Calculated properties

GdLaN2 (space group R-3m) | AM05+U | magnetic moment: 7.0 μB per formula unit
LaGa4 (space group I4/mmm) | r2SCAN+rVV10 | magnetic moment: 0.00 μB per formula unit
U2Rh2In (space group P4/mbm) | DFT (r2SCAN) | magnetic moment: 0.00 μB per formula unit
Hf2Co3Ga (space group P63/mmc, #194) | DFT (r2SCAN) | magnetic moment: 0.00 μB per formula unit
VW3C4 (space group P63/mmc) | DFT (r2SCAN) (remark: the magnetic order is undecided) | magnetic moment: 0.74 μB per formula unit
La2ScRuO6 (space group Fm-3m) | DFT (PBE) (remark: another spin order may be lower) | magnetic moment: 0.96 μB per formula unit
Co2AlSi (space group P4/mmm, #123) | DFT (r2SCAN) | magnetic moment: 1.23 μB per formula unit
FePd2Rh (space group I-4m2, #119) | v2-sregTM (remark: another spin order may be lower) | magnetic moment: 4.18 μB per formula unit
TiMoSi2 (space group P21/m, #11) | DFT (r2SCAN) (remark: the magnetic order is undecided) | magnetic moment: 0.00 μB per formula unit
La2YTiO6 (space group P21/c) | DFT (r2SCAN) | magnetic moment: 1.0 μB per formula unit
SrMg3Rh2 (space group P6/mmm, #191) | DFT (r2SCAN) | magnetic moment: 0.00 μB per formula unit
MgOsO3 (space group R-3, #148) | DFT (PBE) (remark: another spin order may be lower) | magnetic moment: 0.99 μB per formula unit